Be18Hf18TiTe18 (No. 25)
functional: r2SCAN+rVV10
conventional cell volume (Z = 1): 1129 Å³

MgNbPt2 (No. 123)
functional: PET-OMAD-S (machine-learned potential)
unit cell volume: 62.60 Å³
number of formula units Z: 1

PbGe3Si14C2 (No. 6)
functional: PBEsol
unit cell volume: 386.6 Å³
number of atoms in the cell: 20
volume per atom: 19.33 Å³

HfPd5Al4 (No. 123)
functional: r2SCAN
conventional cell volume (10 atoms): 149.1 Å³

CsLiHgF6 (No. 149)
functional: PET-MAD-S 1.6 (machine-learned potential)
volume of the conventional unit cell (Z = 1): 167.5 Å³
volume per atom: 18.61 Å³

Sr2SnF8 (No. 12)
functional: PBEsol
unit cell volume (22 atoms): 345.4 Å³
volume per atom: 15.70 Å³

WMo4Si3 (No. 140)
functional: r2SCAN
cell volume V: 456.6 Å³
number of atoms in the cell: 32

MoPb2 (No. 180)
functional: LDA
cell volume V (Z = 3): 192.4 Å³

Ge5C3 (No. 215)
functional: PET-OMat-S (machine-learned potential)
cell volume V: 117.7 Å³
number of atoms in the cell: 8
volume per atom: 14.72 Å³

YFe4B4 (No. 86)
functional: PBE
cell volume (Z = 2): 184.0 Å³

NaAuF6 (No. 225)
functional: r2SCAN
unit-cell volume: 580.8 Å³
number of atoms in the cell: 32
volume per atom: 18.15 Å³

BaSrZrO4 (Cmcm)
functional: r2SCAN
cell volume: 448.6 Å³
number of formula units Z: 4

SrNiSi3 (No. 107)
functional: r2SCAN
volume of the unit cell (10 atoms): 170.3 Å³

CsNa2AuS2 (Pnnm)
functional: HSE06
cell volume: 351.8 Å³
number of formula units Z: 2

rock-salt LiBr
functional: BLYP
unit cell volume: 177.4 Å³
number of formula units Z: 4

Au3O2 (R-3m)
functional: SCAN+rVV10
unit cell volume (hexagonal axes, 15 atoms): 236.9 Å³
volume per atom: 15.80 Å³